First-principles data

MnFeOTe (space group P2_1/m, monoclinic) | r2SCAN+SOC | MAE/V 1.55 MJ/m³ | MAE 0.37 meV per magnetic atom | net spin magnetization 0.19 T
Ti3V2Ga3 (space group Immm) | r2SCAN+SOC | MAE/V 0.066 MJ/m³ | MAE 0.025 meV per magnetic atom
Hf2MnZn6 (space group P-3m1) | r2SCAN+SOC | MAE/V -1.33 MJ/m³ | MAE -1.2 meV per magnetic atom
Mg2Co2P (space group P4/mbm, tetragonal) | r2SCAN+SOC | MAE/V -0.46 MJ/m³ | MAE -0.099 meV per magnetic atom
Ca2MnO4 (space group I4/mmm) | r2SCAN+SOC | MAE/V 0.069 MJ/m³ | MAE 0.035 meV per magnetic atom
ScHf2Fe (space group Cmcm) | r2SCAN+SOC | MAE/V 2.46 MJ/m³ | MAE 1.2 meV per magnetic atom
MnZrSe3 (space group C2/m, monoclinic) | r2SCAN+SOC | MAE/V 0.13 MJ/m³ | MAE 0.098 meV per magnetic atom
AlTi4Te8 (space group F-43m) | r2SCAN+SOC | MAE/V -0.18 MJ/m³ | MAE -0.13 meV per magnetic atom